First-principles data

r2SCAN+rVV10 predicts that Ba2Rh3PdBi4 (P-4m2) has a D(E_F) with spin-orbit interaction of 0.67 per eV per atom.
DFT (r2SCAN) predicts that monoclinic Au₆InGa₂ (No. 15) has a D(E_F) with spin-orbit interaction of 0.27 per eV per atom.
r2SCAN+rVV10 gives PtTe2 (R-3m) a D(E_F) with spin-orbit interaction of 0.28 per eV per atom.
DFT (r2SCAN) predicts that triclinic AgAu₉Sn₂ (No. 2) has a D(E_F) with spin-orbit interaction of 0.32 per eV per atom.
DFT (r2SCAN) gives monoclinic AgAuSn₃ (No. 15) a D(E_F) with spin-orbit interaction of 0.33 per eV per atom.
r2SCAN+rVV10 gives Ba2SnBi3 (Pnma) a D(E_F) with spin-orbit interaction of 0.40 per eV per atom.
DFT (r2SCAN) gives trigonal Pt₂Ga₃ (No. 164) a D(E_F) with spin-orbit interaction of 0.24 per eV per atom.
DFT (r2SCAN) gives cubic TaAl₁₀ (No. 227) a D(E_F) with spin-orbit interaction of 0.37 per eV per atom and a cohesive energy with SOC of 4.02 eV atom⁻¹.
DFT (r2SCAN) predicts that triclinic Ba₈Bi₆O₂₁ (No. 2) has a D(E_F) with spin-orbit interaction of 0.11 per eV per atom.
DFT (r2SCAN) gives Hf5Ru6Ga (Immm) a D(E_F) with spin-orbit interaction of 0.21 per eV per atom.
DFT (r2SCAN) predicts that Zr6WGa2 (P-62m) has a D(E_F) with spin-orbit interaction of 0.64 per eV per atom.
DFT (r2SCAN) predicts that cubic LaPt₄In (No. 216) has a D(E_F) with spin-orbit interaction of 0.41 per eV per atom.
DFT (r2SCAN) predicts that hexagonal URu₃B₂ (No. 191) has a D(E_F) with spin-orbit interaction of 0.43 per eV per atom.
DFT (r2SCAN) predicts that Ce8Re13B12 (R-3m) has a D(E_F) with spin-orbit interaction of 0.91 per eV per atom.
DFT (r2SCAN) predicts that rhombohedral BaPt₂Ga (No. 166) has a D(E_F) with spin-orbit interaction of 0.48 per eV per atom.
DFT (r2SCAN) predicts that tetragonal ScIrCuSi₂ (No. 119) has a D(E_F) with spin-orbit interaction of 0.57 per eV per atom and a cohesive energy with SOC of 5.44 eV atom⁻¹.
DFT (r2SCAN) predicts that monoclinic LaAg₂Sn₂ (No. 12) has a D(E_F) with spin-orbit interaction of 0.30 per eV per atom.
DFT (r2SCAN) gives tetragonal Pd₅Cu₂Bi (No. 139) a D(E_F) with spin-orbit interaction of 0.55 per eV per atom.
DFT (r2SCAN) predicts that tetragonal Y₃AuZn₂ (No. 123) has a D(E_F) with spin-orbit interaction of 0.69 per eV per atom.
DFT (r2SCAN) gives monoclinic Ti₆IrPt₅ (No. 12) a D(E_F) with spin-orbit interaction of 0.60 per eV per atom and a cohesive energy with SOC of 5.97 eV atom⁻¹.
DFT (r2SCAN) predicts that orthorhombic Sc₄PtAu₃ (No. 25) has a D(E_F) with spin-orbit interaction of 0.69 per eV per atom.
r2SCAN+rVV10 gives monoclinic La₆BiAs₃Te₂ (No. 12) a D(E_F) with spin-orbit interaction of 0.39 per eV per atom.
DFT (r2SCAN) predicts that Ta2RuPt6 (C2/m) has a D(E_F) with spin-orbit interaction of 0.54 per eV per atom and a cohesive energy with SOC of 6.38 eV atom⁻¹.
DFT (r2SCAN) predicts that orthorhombic Hf₅Co₆Zn (No. 71) has a D(E_F) with spin-orbit interaction of 0.31 per eV per atom and a cohesive energy with SOC of 5.30 eV atom⁻¹.
DFT (r2SCAN) predicts that monoclinic Sr₂PuHfN₄ (No. 10) has a D(E_F) with spin-orbit interaction of 0.016 per eV per atom.
DFT (r2SCAN) gives tetragonal CaRhPtGa₂ (No. 129) a D(E_F) with spin-orbit interaction of 0.36 per eV per atom.
DFT (r2SCAN) predicts that PtZr6N4 (Cmcm) has a D(E_F) with spin-orbit interaction of 0.38 per eV per atom and a cohesive energy with SOC of 6.92 eV atom⁻¹.
DFT (r2SCAN) gives ScHf2Zn2 (Cmcm) a D(E_F) with spin-orbit interaction of 0.56 per eV per atom and a cohesive energy with SOC of 4.02 eV atom⁻¹.
DFT (r2SCAN) gives PtAg2Au5 (Pbam) a D(E_F) with spin-orbit interaction of 0.30 per eV per atom.
r2SCAN+rVV10 predicts that rhombohedral SnGeTeSe (No. 160) has a D(E_F) with spin-orbit interaction of 0.08 per eV per atom.
DFT (r2SCAN) gives monoclinic Sr₄Cu₂Au₅ (No. 10) a D(E_F) with spin-orbit interaction of 0.31 per eV per atom.
DFT (r2SCAN) gives monoclinic Sc₄Nb₂Sn₃C₃ (No. 15) a D(E_F) with spin-orbit interaction of 0.37 per eV per atom.